First-principles data

Crystal & Symmetry & Functional & Crystal cohesive energy [eV atom⁻¹] \\
\hline
Pb$_2$VO$_8$Se$_2$Cl & P2$_1$ & r2SCAN & 4.26 \\